Simulation summary

ZrNb2P (space group Cmcm); r2SCAN; free-carrier plasma energy without interband screening 3.76 eV; lowest unscreened intraband plasma energy over electric-field directions 3.49 eV; energy of the lowest-lying plasmon 19.45 eV; solar energy absorption of an opaque layer 44 %; VLT (10 nm film) 20 %; width of the energy range where the principal components of Re ε differ in sign 0.00 eV
Hf2Zr3Rh (space group Cmmm); r2SCAN; free-carrier plasma energy without interband screening 3.93 eV; lowest unscreened intraband plasma energy over electric-field directions 3.05 eV; energy of the lowest-lying plasmon 16.63 eV; −ε1/ε2 at 633 nm 0.27; solar energy absorption of an opaque layer 37 %; VLT (10 nm film) 24 %
SrCu2Al2 (space group P4/nmm); r2SCAN; free-carrier plasma energy without interband screening 5.40 eV; lowest unscreened intraband plasma energy over electric-field directions 4.46 eV; energy of the lowest-lying plasmon 12.62 eV; −ε1/ε2 at 633 nm 1.2; solar energy absorption of an opaque layer 29 %; VLT (10 nm film) 38 %
MgIn5 (space group C2/m); r2SCAN; free-carrier plasma energy without interband screening 8.36 eV; lowest unscreened intraband plasma energy over electric-field directions 8.19 eV; energy of the lowest-lying plasmon 11.19 eV; −ε1/ε2 at 633 nm 2.8; solar energy absorption of an opaque layer 10 %; VLT (10 nm film) 14 %
NbW14Mo (space group Cmmm); r2SCAN; free-carrier plasma energy without interband screening 7.13 eV; energy of the lowest-lying plasmon 15.71 eV; solar energy absorption of an opaque layer 38 %; VLT (10 nm film) 17 %; width of the energy range where the principal components of Re ε differ in sign 0.00 eV; average interband dielectric loss factor ε″ over the 800–2500 nm band 23
Ti4C3N (space group R-3m); r2SCAN; free-carrier plasma energy without interband screening 4.42 eV; lowest unscreened intraband plasma energy over electric-field directions 3.50 eV; energy of the lowest-lying plasmon 12.18 eV; solar energy absorption of an opaque layer 52 %; VLT (10 nm film) 30 %; width of the energy range where the principal components of Re ε differ in sign 0.00 eV
Ni4PtCu (space group Cmmm); r2SCAN; free-carrier plasma energy without interband screening 5.56 eV; lowest unscreened intraband plasma energy over electric-field directions 5.37 eV; −ε1/ε2 at 633 nm 0.81; solar energy absorption of an opaque layer 28 %; VLT (10 nm film) 24 %; width of the energy range where the principal components of Re ε differ in sign 0.00 eV
CrMn6GaN2 (space group P4/mmm); r2SCAN; free-carrier plasma energy without interband screening 3.20 eV; lowest unscreened intraband plasma energy over electric-field directions 2.60 eV; energy of the lowest-lying plasmon 13.41 eV; solar energy absorption of an opaque layer 52 %; VLT (10 nm film) 30 %; width of the energy range where the principal components of Re ε differ in sign 0.00 eV
InMo3Se3 (space group P6_3/m); r2SCAN; free-carrier plasma energy without interband screening 1.73 eV; lowest unscreened intraband plasma energy over electric-field directions 0.15 eV; energy of the lowest-lying plasmon 0.70 eV; interband threshold energy Eib 1.79 eV; transparency bandwidth above the plasmon resonance 1.08 eV; solar energy absorption of an opaque layer 58 %
Co21B6Sb2 (space group Fm-3m); r2SCAN; free-carrier plasma energy without interband screening 2.62 eV; solar energy absorption of an opaque layer 40 %; VLT (10 nm film) 22 %; average interband dielectric loss factor ε″ over the 800–2500 nm band 46
Ba5AcS6 (space group C2/m); r²SCAN+rVV10; free-carrier plasma energy without interband screening 2.53 eV; lowest unscreened intraband plasma energy over electric-field directions 2.44 eV; energy of the lowest-lying plasmon 1.21 eV; transparency bandwidth above the plasmon resonance 2.12 eV; solar energy absorption of an opaque layer 75 %; VLT (10 nm film) 97 %
Ba2Bi3Sb2 (space group C2/m); r²SCAN+rVV10; free-carrier plasma energy without interband screening 3.80 eV; lowest unscreened intraband plasma energy over electric-field directions 2.16 eV; energy of the lowest-lying plasmon 11.19 eV; −ε1/ε2 at 633 nm 0.11; solar energy absorption of an opaque layer 45 %; VLT (10 nm film) 26 %
Cs3Ag2Br6 (space group I4/mmm); r²SCAN+rVV10; free-carrier plasma energy without interband screening 1.91 eV; lowest unscreened intraband plasma energy over electric-field directions 0.02 eV; energy of the lowest-lying plasmon 1.08 eV; interband threshold energy Eib 1.06 eV; transparency bandwidth above the plasmon resonance 0.00 eV; solar energy absorption of an opaque layer 85 %
SrAg8In3 (space group R3m); r2SCAN; free-carrier plasma energy without interband screening 4.80 eV; lowest unscreened intraband plasma energy over electric-field directions 4.32 eV; energy of the lowest-lying plasmon 9.39 eV; −ε1/ε2 at 633 nm 0.99; solar energy absorption of an opaque layer 24 %; VLT (10 nm film) 27 %
Mg2AlSn (space group I4/mmm); r2SCAN; free-carrier plasma energy without interband screening 8.83 eV; lowest unscreened intraband plasma energy over electric-field directions 7.83 eV; energy of the lowest-lying plasmon 13.21 eV; −ε1/ε2 at 633 nm 0.82; solar energy absorption of an opaque layer 21 %; VLT (10 nm film) 13 %
Ti2RuPd (space group P4/mmm); r2SCAN; free-carrier plasma energy without interband screening 4.95 eV; lowest unscreened intraband plasma energy over electric-field directions 4.76 eV; energy of the lowest-lying plasmon 11.17 eV; solar energy absorption of an opaque layer 43 %; VLT (10 nm film) 27 %; width of the energy range where the principal components of Re ε differ in sign 0.00 eV